Computed values

Compound & Symmetry & Method & Result & experimental value \\
\hline
H2Pa2Te3 & No. 71 & r2SCAN & convex hull distance ΔE_hull 60 meV per atom; crystal binding energy relative to isolated atoms 4.31 eV/atom; density of states at the Fermi energy 0.15 per eV per atom; Sommerfeld constant without mass enhancement 2.52 mJ/(mol K²); crystallographic density Dx 8.75 g/cm^3; heat of formation with spin-orbit effects included -0.849 eV/atom & - \\
Ti3AlC2 & P63/mmc & r2SCAN & convex hull distance ΔE_hull 0.0 meV per atom; crystal binding energy relative to isolated atoms 6.36 eV/atom; density of states at the Fermi energy 0.28 per eV per atom; Sommerfeld constant without mass enhancement 3.96 mJ/(mol K²); crystallographic density Dx 4.25 g/cm^3 & Sommerfeld coefficient 4.5 mJ/(mol K²) (MAX phase, low-temperature heat capacity), density 4.2 g/cm³ (312 MAX phase) \\
Hf2Zn2Ga & Cmmm & r2SCAN & convex hull distance ΔE_hull 71 meV per atom; crystal binding energy relative to isolated atoms 4.05 eV/atom; density of states at the Fermi energy 0.39 per eV per atom; Sommerfeld constant without mass enhancement 4.55 mJ/(mol K²); crystallographic density Dx 10.87 g/cm^3; heat of formation with spin-orbit effects included -0.342 eV/atom & - \\
F5GeSe2 & No. 12 & r2SCAN+rVV10 & convex hull distance ΔE_hull 32 meV per atom; crystal binding energy relative to isolated atoms 3.61 eV/atom; density of states at the Fermi energy 0.12 per eV per atom; Sommerfeld constant without mass enhancement 2.24 mJ/(mol K²); crystallographic density Dx 4.24 g/cm^3 & - \\
Ga2InMg2 & No. 127 & r2SCAN & convex hull distance ΔE_hull 66 meV per atom; crystal binding energy relative to isolated atoms 2.39 eV/atom; density of states at the Fermi energy 0.34 per eV per atom; Sommerfeld constant without mass enhancement 4.05 mJ/(mol K²); crystallographic density Dx 4.99 g/cm^3 & - \\
AuCr4V5 & No. 123 & r2SCAN & convex hull distance ΔE_hull 67 meV per atom; crystal binding energy relative to isolated atoms 4.06 eV/atom; density of states at the Fermi energy 0.81 per eV per atom; Sommerfeld constant without mass enhancement 19.1 mJ/(mol K²); crystallographic density Dx 8.16 g/cm^3; heat of formation with spin-orbit effects included 0.006 eV/atom & - \\
Cu3MnZn12 & No. 123 & r2SCAN & convex hull distance ΔE_hull 32 meV per atom; crystal binding energy relative to isolated atoms 2.10 eV/atom; density of states at the Fermi energy 0.26 per eV per atom; Sommerfeld constant without mass enhancement 9.9 mJ/(mol K²); crystallographic density Dx 8.04 g/cm^3 & - \\
BaCaGaGe & Amm2 & r2SCAN & convex hull distance ΔE_hull 63 meV per atom; crystal binding energy relative to isolated atoms 3.33 eV/atom; density of states at the Fermi energy 0.34 per eV per atom; Sommerfeld constant without mass enhancement 3.20 mJ/(mol K²); crystallographic density Dx 4.31 g/cm^3 & - \\